Simulation summary

Compound & Space group & experimental value & Theory & Result \\
\hline
Rb$_2$MnSe$_2$S & P$\bar{1}$ & - & r²SCAN+rVV10 & effective mass m$_n$* for electrons 19° away from [10$\bar{1}$] 5.4 mₑ; effective mass m$_n$* for electrons 5° away from [101] 9.1 mₑ; conduction-band effective mass 4° off the ac-plane normal 45 mₑ \\
C$_{22}$H$_{30}$N$_{12}$NiO$_8$ & P$\bar{1}$ & - & r²SCAN+rVV10 & effective mass m$_n$* for electrons 23° away from [11$\bar{1}$] 3.9 mₑ; effective mass m$_n$* for electrons 10° away from [011] 7.5 mₑ; effective mass m$_n$* for electrons 22° away from [1$\bar{1}$0] 12 mₑ \\
manganese sulfite & P2$_1$/c & - & r²SCAN+U & effective electron mass in the b direction 3.5 mₑ; electron effective mass along [101] 11 mₑ; effective mass m$_n$* for electrons 24° away from [10$\bar{1}$] 24 mₑ \\
Mn$_3$GeI$_8$ & R$\bar{3}$m & - & r²SCAN+U+rVV10 & in-plane electron effective mass m*$_{ab}$ 0.43 mₑ; conduction-band effective mass along c 0.71 mₑ \\
3R-gallium selenide & - & GaSe (phase not stated): electron mass 0.17 m_e (in the basal plane, direct-gap conduction band minimum), electron mass 1.6 m_e (along c, indirect-gap conduction band minimum) & r²SCAN+rVV10 & in-plane electron effective mass m*$_{ab}$ 0.24 mₑ; conduction-band effective mass along c 0.28 mₑ \\
C$_{13}$H$_{14}$Cl$_2$CoN$_2$ & P2$_1$/m & - & r²SCAN+rVV10 & effective mass of electrons along the crystallographic a axis 7.1 mₑ; effective electron mass in the b direction 7.2 mₑ \\
Ba$_3$NCl$_3$ & C2/m & - & r²SCAN+rVV10 & electron eff. mass (2° off the (100) normal) 0.44 mₑ; effective mass m$_n$* for electrons 2° away from the c axis 0.49 mₑ; effective electron mass in the b direction 0.52 mₑ \\
CrTa2F12 & P-1 & - & r²SCAN+U+rVV10 & effective mass m$_n$* for electrons 10° away from [01$\bar{1}$] 9.6 mₑ; effective mass m$_n$* for electrons 21° away from [011] 20 mₑ \\
TlSrBr$_3$ & P2$_1$/m & - & r²SCAN+rVV10 & effective electron mass in the b direction 0.48 mₑ; effective mass m$_n$* for electrons 19° away from the c axis 0.51 mₑ; electron eff. mass (19° off the (100) normal) 1.1 mₑ \\
KCm$_2$NbO$_6$ & C2/m & - & DFT-r2SCAN & effective electron mass in the b direction 1.3 mₑ; effective mass m$_n$* for electrons 19° away from [101] 18 mₑ; effective mass m$_n$* for electrons 2° away from [10$\bar{1}$] 31 mₑ \\
CsKPaCl$_6$ & P$\bar{3}$1c & - & r²SCAN+rVV10 & conduction-band effective mass along c 45 mₑ \\
C$_{19}$H$_{15}$FeNO$_3$ & P$\bar{1}$ & - & r²SCAN+rVV10 & effective mass m$_n$* for electrons 7° away from the c axis 20 mₑ; electron eff. mass (8° off the (100) normal) 30 mₑ \\